First-principles data

Task: estimate the DFT (PBEsol) result for Mg₃O₅Zn₂ in I4/mmm (remark: without LO-TO splitting).
Answer: highest-frequency Γ mode without LO–TO splitting 608 cm⁻¹

Task: estimate the HSE06 hybrid DFT result for Eu₂MgO₇Si₂ in P4̄2₁m.
Answer: calculated band gap 2.24 eV

Task: estimate the PBEsol+DMFT result for Fe₂Te₃ in R3̄.
Answer: largest persistent d-electron local moment in the paramagnet 1.261 μB, largest equal-time local magnetic moment of any d shell 2.051 μB and quasiparticle mass renormalisation 1.999

Q: What does DD-r²SCANH with spin-orbit coupling give for Ag₂RaS₄Sn in Ama2?
A: The calculated band gap is 2.39 eV.